Q: What does DFT-r2SCAN give for Y$_3$Te$_2$S$_2$ [C2/m, monoclinic]?
A: The density is 4.95 g/cm³, the energy above competing phases is 36 meV/atom, the cohesive energy is 5.27 eV/atom and the states at Fermi level is 0.26 per eV per atom.

Task: estimate the DFT-r2SCAN result for La8Ac3TlPo12 [P-3m1].
Answer: density 8.19 g/cm³, energy above competing phases 71 meV/atom, cohesive energy 4.33 eV/atom and states at Fermi level 0.65 per eV per atom

Task: estimate the HSE06 with spin–orbit coupling result for n-type carriers in rhombohedral silver bismuth selenide.
Answer: highest power factor over relaxation time (with a coefficient of at least 100 microvolt per K, 300 K) 4.8 ×10¹⁰ W/(m K² s), highest power factor over relaxation time (with a coefficient of at least 100 microvolt per K, 600 K) 14 ×10¹⁰ W/(m K² s) and highest power factor over relaxation time (with a coefficient of at least 100 microvolt per K, 900 K) 38 ×10¹⁰ W/(m K² s)

Q: What does r2SCAN with HSE06 band edges give for a nickel-for-silicon substitution ($\mathrm{Ni_{Si}}$) in disilicon dinitride oxide (Si$_2$ON$_2$) [Cmc2$_1$, orthorhombic] (remark: further charges may be stable)?
A: The zero phonon line (hole capture at charge -2) is 3.77 eV, the relaxation energy (hole capture at charge -2) is 0.81 eV, the mean phonon energy (hole capture at charge -2) is 88 meV, the lower bound on the Huang Rhys factor (hole capture at charge -2) is 9.1, the classical barrier to nonradiative capture (hole capture at charge -2) is 2.72 eV and the emission peak if radiative (hole capture at charge -2) is 2.96 eV.

Q: What does r2SCAN with spin–orbit coupling give for TiRb$_2$Se$_3$ [P$\bar{1}$, triclinic]?
A: The valence spin splitting is 0.00 meV, the valence spin splitting coefficient α is 0.00 eV Å, the conduction spin splitting is 0.00 meV and the conduction spin splitting coefficient α is 0.00 eV Å.

Task: estimate the DFT-r2SCAN result for V$_2$TaRbO$_8$ [Pnma, orthorhombic].
Answer: nearest neighbours (V–O) 1.60 Å, nearest neighbours (Ta–O) 1.96 Å and nearest neighbours (Rb–O) 2.90 Å

Q: What does r2SCAN+rVV10 with HSE06 band edges give for InSe (0001) [R3m] on top of SrSiO$_3$ (11$\bar{1}$) [C2/c]?
A: The valence offset (film less substrate) is 2.59 eV and the conduction offset (film less substrate) is -2.74 eV.

Q: What does r2SCAN+rVV10 give for K2Pa2S5 [Cmce]?
A: The sizes of spin moments (with spin-orbit coupling, Pa) is 0.71 μB and the net spin moment (with spin-orbit coupling) is 1.85 μB per formula unit.